First-principles data

At the r2SCAN with HSE06 band edges level, the Cr_Si defect in 4H-silicon carbide (2b site (1/3, 2/3, 0.25), under the growth conditions most favorable for the defect) shows a defect formation energy ΔHD,q (q = +2, EF = EV) of 1.24 eV, a defect formation energy ΔHD,q (q = +1, EF = EV) of 1.33 eV, a defect formation energy ΔHD,q (q = 0, EF = EV) of 1.84 eV, a defect formation energy ΔHD,q (q = -1, EF = EV) of 4.52 eV, a defect formation energy ΔHD,q (q = -2, EF = EV) of 7.78 eV and a defect formation energy ΔHD,q (q = -3, EF = EV) of 11.69 eV. At the HSEsol level, HfZrVTe6 (space group #8) (antiferromagnetic order between adjacent (010) planes) shows a computed Eg of 0.00 eV. At the r2SCAN+rVV10 and PBEsol+U level, Cu2MnSiTe4 (space group I-42m) (remark: signs depend on the cell's orientation) shows a piezoelectric tensor component e14 of 0.05 C/m2 and a piezoelectric tensor component e36 of 0.03 C/m2. At the DFT-r2SCAN level, PtGeTe (space group #198) shows an average phonon frequency of the Pt atoms of 127 1/cm, an average phonon frequency of the Ge atoms of 187 1/cm and an average phonon frequency of the Te atoms of 148 1/cm. According to DFT-r2SCAN, Pd2CuIn (space group #123) has an atomic volume of 15.3 A^3/atom. According to DFT-r2SCAN, RbAcPd6O8 (space group #200) has an ε′(633 nm) of 2.1 and an imaginary permittivity ε″ at 633 nm of 7.5. At the PET-OMat-S (machine-learned potential) level, In2SnS (space group I-42d) (+2.25% uniaxial strain along [110]) shows a wavenumber of the lowest-lying optical phonon at the Brillouin zone centre (negative if imaginary) of 33.11 1/cm. According to DFT-r2SCAN, SrMg2Pd2 (space group #139) has a formation energy from the elements of -0.58 eV atom⁻¹. At the DFT-r2SCAN level, La2Au4ZnBi (space group #164) shows an interband imaginary permittivity ε″ at 0.5 eV of 57, an interband imaginary permittivity ε″ at 0.75 eV of 57, an interband imaginary permittivity ε″ at 1 eV of 39, an interband imaginary permittivity ε″ at 1.25 eV of 23, an interband imaginary permittivity ε″ at 1.5 eV of 17 and an interband imaginary permittivity ε″ at 2 eV of 19. According to HSE06 + SOC, n-type conduction in La2Ti2O5Se2 (space group #12) has a 900 K Seebeck coefficient when doped to 1e+18 carriers per cubic centimeter of -686 μV/K, a 900 K Seebeck coefficient when doped to 1e+19 carriers per cubic centimeter of -488 μV/K, a 900 K Seebeck coefficient when doped to 1e+20 carriers per cubic centimeter of -294 μV/K and a 900 K Seebeck coefficient when doped to 1e+21 carriers per cubic centimeter of -134 μV/K. According to PBEsol+DMFT at 600 K with a fixed double counting, MoMnC (space group #14) (double counting: fixed, bands: pbesol, kelvin: 600) has a magnetic-ion contribution to the states at the poorer edge of the DMFT gap (0 if there is no gap or a wide band sets it) of 0.00 %. According to DFT-PBEsol, the Sc_Zr^{0} defect in Sc3ZrSn2 (space group #115) (supercell size: 24 atoms) has a DOS within ~0.4 eV of EF of 0.874 states/eV per atom. According to r2SCAN+rVV10, Cs2CeI4Br2 (space group #12) has a mean Bader basin volume V_Bader of Cs of 40.5 Å³, a mean Bader basin volume V_Bader of Ce of 19.5 Å³, a mean Bader basin volume V_Bader of I of 51.0 Å³ and a mean Bader basin volume V_Bader of Br of 40.9 Å³. According to DFT-r2SCAN, CdZn2S2Se (space group #21) has a wavenumber of the lowest-lying optical phonon at the Brillouin zone centre (negative if imaginary) of 27.72 1/cm, a mean high-frequency relative permittivity of 7.311 and a static refractive index n(0) averaged over directions of 2.704. According to DFT-r2SCAN, Li3Np3TiS8 (space group R-3m) has a saturation magnetisation μ_0M_s of 0.43 T and a spin polarisation at the Fermi level of 100 %. At the r2SCAN+rVV10 level, monolayer SnS on Ru(10-10) (remark: the sheet didn't stay whole) shows an energy per unit area to separate the interface into unrelaxed slabs of 2.81 J/m^2, a vertical distance between the monolayer and the surface of 1.61 Å, a contact work function of 4.89 eV and a vacuum level shift on adding the 2D layer of -1.20 eV.